DFT results

ZrCu2AgCl8 [#2] / r2SCAN+rVV10 shifted to the HSE06 gap / long-wavelength refractive index 2.29 / ε_inf 5.25 / refractive index at a wavelength of 589 nm 1.94 / long-wavelength birefringence 0.404 / Δn(589 nm) 0.237 / absorption threshold for vertical transitions at α = 1 μm⁻¹ 1.04 eV
TiAg2BaS4 [#23], conduction-band electrons / HSE06 + spin-orbit coupling / Seebeck coefficient (1e+18 cm⁻³ doping, 600 K) -657 μV K⁻¹ / Seebeck coefficient (1e+19 cm⁻³ doping, 600 K) -459 μV K⁻¹ / Seebeck coefficient (1e+20 cm⁻³ doping, 600 K) -269 μV K⁻¹ / Seebeck coefficient (1e+21 cm⁻³ doping, 600 K) -124 μV K⁻¹
IrAg2BaF8 [#10] / r²SCAN (remark: has imaginary modes; without LO-TO splitting) / highest-frequency Γ mode without LO–TO splitting 565 1/cm
LaCuTeS [P21/c] / r²SCAN / average La vibrational frequency ωav 103 1/cm / average Cu vibrational frequency ωav 114 1/cm / average Te vibrational frequency ωav 106 1/cm / average S vibrational frequency ωav 232 1/cm
amorphous SnO2-Ga2O3-WO3 (molar ratio 76.9:9.9:13.2) / r2SCAN+rVV10 (remark: a learned potential made the glass) / density 6.338 g cm⁻³ / Young's modulus E 121.940 GPa / avg. CN of cations 5.613 / mean nearest-neighbour bond distance 2.016 Å / ΔE_form -1.833 eV per atom
C2N2Se3 [Pnma] / LDA / average electron effective mass 0.65 m0
Al2CuIr2MnV2 [#115] / r²SCAN / Vzz(V) 1.04 ×10²¹ V/m² / V quadrupolar asymmetry parameter ηQ 0.98 / modulus of the vanadium nuclear quadrupole coupling e²Qq/h 1.31 MHz / frequency of the uppermost V NQR line 0.252 MHz / Vzz(Cu) -0.56 ×10²¹ V/m² / Cu quadrupolar asymmetry parameter ηQ 0.00
Pt5Ni4 [#139] / r²SCAN / μ0M 0.46 T / spin polarisation at the Fermi level -40 %